{"compound": "lithium thallium zinc telluride LiTlZnTe2", "space_group": "C2/m, monoclinic", "method": "r2SCAN+rVV10", "m_h* (10° from c*) [mₑ]": 0.53, "hole effective mass along the b axis [mₑ]": 0.90, "m_h* (10° from a) [mₑ]": 1.9}